{"compound": "AgBS2", "space_group": "R3c", "system": "conduction-band electrons", "method": "r²SCAN + spin-orbit coupling", "Seebeck coefficient (1e+18 cm⁻³ doping, 300 K) [μV/K]": -663, "Seebeck coefficient (1e+19 cm⁻³ doping, 300 K) [μV/K]": -465, "Seebeck coefficient (1e+20 cm⁻³ doping, 300 K) [μV/K]": -270, "Seebeck coefficient (1e+21 cm⁻³ doping, 300 K) [μV/K]": -97}